Simulation summary

formula, space group, theory, electric field gradient (EFG) V_zz at scandium nuclei [×10²¹ V/m²], EFG asymmetry (Sc), absolute value of the nuclear quadrupole coupling constant of scandium [MHz], frequency of the uppermost Sc NQR line [MHz], electric field gradient (EFG) V_zz at magnesium nuclei [×10²¹ V/m²], EFG asymmetry (Mg)
Sc2MgZr2, "P-3m1, trigonal", r2SCAN, 0.14, 0.00, 0.753, 0.161, -1.72, 0.00